First-principles data

We ran DFT-PBEsol on wurtzite cadmium oxide and found that its volume of the unit cell (4 atoms) is 64.35 Å³.
When Sb2CS (R3m) is calculated with DFT-PBE, the volume of the unit cell (hexagonal axes) is 251.4 Å³, the number of formula units Z is 3 and the volume per atom is 20.95 Å³.
When Hf3AlN (Cmcm) is calculated with SCAN, the volume of the unit cell (Z = 4) is 327.4 Å³.
When Fe2TaGe (Fm-3m, No. 225) is calculated with DFT-r2SCAN, the volume of the unit cell is 208.5 Å³ and the number of atoms in the cell is 16.
We ran DFT-PBE on 211 MAX phase Nb2AlC and found that its volume of the unit cell is 116.9 Å³ and its number of atoms in the cell is 8.
We ran DFT-r2SCAN on Mn12Si5 (R32, No. 155) and found that its volume of the unit cell (hexagonal axes, 51 atoms) is 674.8 Å³.
When Cd2GeSiAs4 (I-42m, No. 121) is calculated with BEEF-vdW, the volume of the unit cell is 420.2 Å³ and the number of formula units Z is 2.
When Li2C2O4·6H2O (P-1) is calculated with r2SCAN+rVV10, the volume of the unit cell (26 atoms) is 207.5 Å³.
We ran DFT-r2SCAN on NbW9 (P2/m, No. 10) and found that its volume of the unit cell (Z = 1) is 160.7 Å³.
We ran DFT-PBE on BaScGe (I4/mmm) and found that its volume of the unit cell (12 atoms) is 368.8 Å³.
When SrMgBr4 (P4/mmm, No. 123) is calculated with DFT-r2SCAN, the volume of the unit cell (6 atoms) is 180.4 Å³.
We ran DFT-PBEsol on Sn2GeS3 (P-3m1, No. 164) and found that its volume of the unit cell is 135.5 Å³ and its number of atoms in the cell is 6.
We ran DFT-HSE06 on In2(PO4)F (Pna21) and found that its volume of the unit cell (64 atoms) is 1004 Å³.
When Ba(BF4)2 (C2/m) is calculated with DFT-r2SCAN, the volume of the unit cell (22 atoms) is 277.2 Å³ and the volume per atom is 12.60 Å³.
We ran DFT-r2SCAN on BaPd5Al3 (Cmcm, No. 63) and found that its volume of the unit cell is 680.8 Å³ and its number of atoms in the cell is 36.
When SrCaSe4 (P2/c) is calculated with DFT-HSE06, the volume of the unit cell is 345.2 Å³ and the number of formula units Z is 2.
We ran r2SCAN+rVV10 on rubidium oxide (Rb2O) (Pnma, No. 62) and found that its volume of the unit cell (12 atoms) is 275.5 Å³.
We ran MACE-MPA-0 (machine-learned potential) on Cu2AgInTiSe4 (P-42m, No. 111) and found that its volume of the unit cell is 240.0 Å³ and its number of atoms in the cell is 9.
We ran r2SCAN+SOC on CdGaAlSeS2Te (P1, No. 1) and found that its volume of the unit cell (7 atoms) is 182.6 Å³.
When Zr3MoN5 (C2/m, No. 12) is calculated with DFT-r2SCAN, the volume of the unit cell (Z = 4) is 419.8 Å³.
When NaNiGa2Al4 (P4/mmm, No. 123) is calculated with DFT-PBEsol, the volume of the unit cell (8 atoms) is 140.2 Å³.
We ran r2SCAN+rVV10+SOC on Zr3Au2Ga (P4/mmm, No. 123) and found that its volume of the unit cell (Z = 1) is 113.0 Å³.
When Sr2Bi (I4/mmm, No. 139) is calculated with PBE+D4, the volume of the unit cell is 465.2 Å³ and the number of formula units Z is 4.
We ran DFT-r2SCAN on CaLa2Sn (P4/mmm) and found that its volume of the unit cell (Z = 1) is 128.5 Å³ and its volume per atom is 32.12 Å³.
When trigonal Se (P3221) is calculated with r2SCAN+D3(BJ), the volume of the unit cell (3 atoms) is 80.05 Å³.
We ran DFT-r2SCAN on SrW3 (P-3m1, No. 164) and found that its volume of the unit cell is 2152 Å³ and its number of atoms in the cell is 80.
When Sr5Ta4O15 (P-3c1, No. 165) is calculated with DFT-r2SCAN, the volume of the unit cell (48 atoms) is 639.8 Å³.
When CdAlAsSe (R3m, No. 160) is calculated with DFT-PBEsol, the volume of the unit cell (hexagonal axes, 12 atoms) is 302.1 Å³ and the volume per atom is 25.18 Å³.
When LiRhSi2O6 (R3, No. 146) is calculated with DFT-r2SCAN, the volume of the unit cell (hexagonal axes, Z = 3) is 253.0 Å³ and the volume per atom is 8.433 Å³.
When SnCo3Ge2 (P6/mmm) is calculated with DFT-r2SCAN, the volume of the unit cell (6 atoms) is 85.82 Å³.
We ran rVV10 on BiIn3Sb2Te9 (Cm, No. 8) and found that its volume of the unit cell (Z = 2) is 1011 Å³ and its volume per atom is 33.71 Å³.
When Na3LiCe2O6 (C2/m, No. 12) is calculated with DFT-r2SCAN, the volume of the unit cell is 330.0 Å³ and the number of formula units Z is 2.